Simulation summary

C16H15Cl2NO2S (P-1, no. 2)
functional: r2SCAN+rVV10
per-atom electron population of the occupied C(2p) states: 2.9
carbon 2p band centre (filled states only, valence band top at zero): -4.32 eV
per-atom electron population of the occupied H(1s) states: 0.7
hydrogen 1s band centre (filled states only, valence band top at zero): -5.25 eV
per-atom electron population of the occupied O(2p) states: 4.8
oxygen 2p band centre (filled states only, valence band top at zero): -3.44 eV

AgAlSeS (Cc, no. 9), S_Al
functional: DFT-HSE06
E(2−/3−) - E_VBM: 2.19 eV
E_CBM - E(2−/3−): 0.49 eV

TiTaFe2 (P4/mmm, no. 123)
functional: DFT-r2SCAN
11 component of the elastic stiffness tensor in Voigt notation: 277 GPa
12 component of the elastic stiffness tensor in Voigt notation: 113 GPa
13 component of the elastic stiffness tensor in Voigt notation: 99.6 GPa
33 component of the elastic stiffness tensor in Voigt notation: 307 GPa
44 component of the elastic stiffness tensor in Voigt notation: 84.0 GPa
66 component of the elastic stiffness tensor in Voigt notation: 105 GPa

Sc3Ni (Pnma, no. 62), (101) face, spin-unpolarized
functional: DFT-r2SCAN
surface energy γ: 1.44 J m⁻²

Ca3Mg2Al (P4/mmm)
functional: DFT-r2SCAN
reflectance at 450 nm: 55 %
reflectance at 550 nm: 61 %
reflectance at 633 nm: 60 %
reflectance at 650 nm: 60 %

RbIn4 (I4/mmm)
functional: DFT-r2SCAN
plasma frequency: 4.47 eV
rms electron group velocity at E_F: 9.07 ×10⁵ m/s
figure of merit ρ_0λ: 23.3 ×10⁻¹⁶ Ω m²
min. plasma freq.: 2.64 eV
ħω_p (max): 5.14 eV
product of bulk resistivity and mean free path (ρ_0λ) along the optimal axis: 18.0 ×10⁻¹⁶ Ω m²

double perovskite Sr2GdRuO6
functional: DFT-r2SCAN
one-dimensional r.m.s. amplitude of vibration of strontium atoms at 298 K: 0.090 angstrom
one-dimensional r.m.s. amplitude of vibration of gadolinium atoms at 298 K: 0.065 angstrom
one-dimensional r.m.s. amplitude of vibration of ruthenium atoms at 298 K: 0.055 angstrom
one-dimensional r.m.s. amplitude of vibration of oxygen atoms at 298 K: 0.092 angstrom

Rb4Li2BiSb (Amm2, no. 38), uniaxially strained by +3% along [001]
functional: DFT-HSE06
theoretical minimum direct band gap: 1.173 eV
strain energy: 1.767 meV/atom
applied uniaxial stress (σ > 0 for tension): 0.462 GPa

melt-quenched amorphous Zr0.51Al0.37La0.12O1.755
functional: r2SCAN+rVV10
remark: a learned potential made the glass; this method failed its lab check; its conductivities tend to be low
Allen-Feldman thermal conductivity at 300 K: 0.980 W m-1 K-1
thermal diffusivity κ/(ρc) at 300 K: 0.408 mm²/s

Ca2CdS3 (Immm, no. 71)
functional: DFT-HSE06
theoretical E_g: 1.61 eV

CsBeI3 (C2/m)
functional: r2SCAN+rVV10
formation energy: -1.15 eV atom⁻¹

Ba4O3 (P-43m, no. 215)
functional: r2SCAN+rVV10
average phonon frequency of the Ba atoms: 90 cm^-1
average phonon frequency of the O atoms: 259 cm^-1

BaSrMgCl6 (P-31c, no. 163)
functional: r2SCAN+rVV10
energy above hull (E_hull): 82 meV/atom
cohesive energy: 4.19 eV atom⁻¹
mass density: 2.82 g/cm^3

NiRhF4 (P-1, no. 2)
functional: r2SCAN+U
45 component of the elastic stiffness tensor in Voigt notation: -12.0 GPa
46 component of the elastic stiffness tensor in Voigt notation: -6.8 GPa
56 component of the elastic stiffness tensor in Voigt notation: -14.7 GPa

Sc2O2S (P63/mmc, no. 194), N_O, under the most favorable growth conditions for the defect
functional: r2SCAN with HSE06 band edges
remark: further charges may be stable
formation energy in the +1 charge state with the Fermi level at the valence band maximum: 2.54 eV
formation energy in the 0 charge state with the Fermi level at the valence band maximum: 1.95 eV
formation energy in the -1 charge state with the Fermi level at the valence band maximum: 2.30 eV

CsLiZrSe3 (P21/m, no. 11)
functional: r2SCAN+rVV10
average Bader volume of Cs: 37.3 Å3
average Bader volume of Li: 3.5 Å3
average Bader volume of Zr: 13.6 Å3
average Bader volume of Se: 37.5 Å3